DFT results

Compound & Space group & Method & Result \\
\hline
hexagonal HfSi & P6$_3$/mmc, no. 194 & r2SCAN & volume of the unit cell (Z = 2) 94.80 Å³ \\
tetragonal In$_2$Cu$_2$PtPdZr$_2$ & P$\bar{4}$m2, no. 115 & HSE12s & volume of the unit cell 137.7 Å³; number of atoms in the cell 8 \\
monoclinic Mo$_2$WS$_6$ & Cm, no. 8 & PET-OMAD-S+D3(BJ) (machine-learned potential) & volume of the unit cell (18 atoms) 293.0 Å³ \\
Ni3Ti-type Pd$_3$Hf & - & optB88-vdW & volume of the unit cell 256.8 Å³; number of formula units Z 4 \\